formula & symmetry & theory & result \\
\hline
Ba$_{12}$Pd$_{5}$Pt & C2/m & r2SCAN+rVV10 & shear modulus 6.0 GPa; modulus of elasticity in tension 15.9 GPa; Poisson's ratio 0.32; density ρ 4.89 g/cm^3; B 13.6 GPa; universal anisotropy index A^U 2.2 \\
Ca$_{5}$Au$_{2}$N$_{4}$ & P4/ncc & DFT-r2SCAN & electric field gradient (EFG) V$_{zz}$ at nitrogen nuclei 4.98 ×10²¹ V/m²; electric field gradient asymmetry η at the nitrogen nucleus 0.67; absolute value of eQV_zz/h at the nitrogen nucleus 2.46 MHz; frequency of the uppermost N NQR line 2.26 MHz \\